{"formula": "potassium barium lanthanum sulfide KBa2LaS4", "sg": "Cmmm", "xc": "r2SCAN+rVV10", "volume [Å³/atom]": 30.8}